| Formula | Symmetry | Method | Result |
|---|---|---|---|
| Hf₄BiAsP₂ | P6̄m2, no. 187 | PBEsol + spin-orbit coupling | maximum phonon energy 50 meV |
| W₅RuIr₆ | Immm, no. 71 | DFT-r2SCAN | reflectance (λ = 450 nm) 60 %; reflectance (λ = 550 nm) 60 %; reflectance (λ = 633 nm) 61 %; reflectance (λ = 650 nm) 60 % |
| Cr₂Al | P3̄m1, no. 164 | DFT-r2SCAN | mean Bader basin volume V_Bader of Cr 14.2 Å^3; mean Bader basin volume V_Bader of Al 11.9 Å^3 |
| Ca₃Fe₂Pd₂As₄ | C2/m, no. 12 | DFT-r2SCAN | G 37 GPa; Young's modulus E 97 GPa |